{"compound": "BrH2Tb", "space_group": "R-3m", "method": "rev-vdW-DF2", "remark": "4f moments left out", "net magnetic moment [μB per formula unit]": 0.00}
{"compound": "Co8NiPd2", "space_group": "C2/m", "method": "hybrid DFT (HSE06)", "remark": "doubtful: the cell isn't fully relaxed; another spin order may be lower", "magnetic moment per formula unit [μB]": 18.27}
{"compound": "AgCl6Pu", "space_group": "R-3", "method": "r²SCAN+rVV10", "net magnetic moment [μB per formula unit]": 3.00}
{"compound": "SrNb2O6 (strontium metaniobate)", "space_group": "Pbcn", "method": "HSEsol", "total magnetic moment [μB/formula unit]": 0.00}